r2SCAN gives Eu3GeO (Imma) a total magnetic moment of 21.0 μB/formula unit. r2SCAN+rVV10 gives Mg3Pt2 (P6/mmm) a net magnetic moment of 0.00 μB/formula unit. r2SCAN+U gives Ag3V2O8 (P-1) (remark: the magnetic order is undecided) a total spin moment per formula unit of 1.00 μB. optB86b-vdW predicts that KYF4 (I41/amd) has a magnetic moment per formula unit of 0.00 μB. r2SCAN gives EuAg (Pnma) a magnetic moment per formula unit of 7.35 μB. PBE predicts that Eu3Ge5 (Cmcm) has a magnetic moment per formula unit of 0.00 μB. r2SCAN gives marcasite-type RuP2 (Pnnm) a magnetic moment of 0.00 μB/formula unit. PBEsol predicts that Ba7AlTa16O48 (P1) (remark: the magnetic order is undecided) has a total magnetic moment per formula unit of 1.00 μB. r2SCAN predicts that Li19Sc4RhGa8 (F-43m) has a magnetic moment of 0.00 μB per formula unit. HSE06+D3 predicts that Sb2S3 (Pnma) has a net magnetisation per formula unit of 0.00 μ_B. r2SCAN+U gives CaMn2O4 (Fdd2) a net moment per formula unit of 0.00 μB. r2SCAN predicts that β-MnB has a total spin moment per formula unit of 2.1 μB. r2SCAN gives GaAlO3 (R3c) a total magnetic moment of 0.00 μB per formula unit. r2SCAN+U+rVV10 predicts that KMnO2 (Pmc21) has a magnetic moment of 0.00 μB per formula unit. r2SCAN predicts that Ir2AuBe3 (P4/mmm) has a magnetic moment of 0.00 μB/formula unit. PBE predicts that Hf10CoSb5 (I422) has a net magnetic moment of 0.77 μB/formula unit. PBEsol gives IrNi6Cu5 (Immm) (remark: another spin order may be lower) a magnetic moment of 1.43 μB/formula unit. r2SCAN gives CaMnBi2 (P4/nmm) a magnetic moment of 0.00 μB per formula unit. v2-sregTM gives MnB4 (Immm) (remark: other calculations of this phase find no net moment) a magnetic moment of 0.59 μB/formula unit. r2SCAN+rVV10 predicts that CsAlCl4 (I4/mcm) has a total magnetic moment of 0.00 μB per formula unit. r2SCAN predicts that Ni3Pt4Cu (Pmma) has a net magnetic moment of 4.06 μB/formula unit. r2SCAN+rVV10 gives InGa (P4/mmm) a net magnetic moment of 0.00 μB/formula unit. rev-vdW-DF2 predicts that NO2 (Pnma) has a total magnetic moment of 0.00 μB per formula unit. r2SCANh predicts that RbLiHfO3 (Cmcm) has a net magnetic moment of 0.00 μB per formula unit. r2SCAN predicts that Zr4Rh5Sn4 (P-43m) has a total spin moment of 0.86 μB per formula unit. r2SCAN+rVV10 predicts that TiCu3 (Pm-3m) has a net moment per formula unit of 1.55 μB. r2SCAN predicts that ScCo2As (Fm-3m) has a magnetic moment of 2.0 μB per formula unit. HSE06 gives VSnS4 (C2/m) (remark: another spin order may be lower) a net magnetic moment of 1.02 μB per formula unit. r2SCAN gives K2NiF4-type Ba2RuO4 (remark: the magnetic order is undecided) a total magnetic moment of 2.05 μB per formula unit. HSE06 gives Ca2FeN2 (C2/m) (remark: not the ground state) a total magnetic moment of 3.0 μB per formula unit. r2SCAN+rVV10 gives OsSbSe (P21) a net magnetic moment of 0.00 μB per formula unit. r2SCAN gives Y2In3 (P4/mbm) a net magnetic moment of 0.00 μB per formula unit.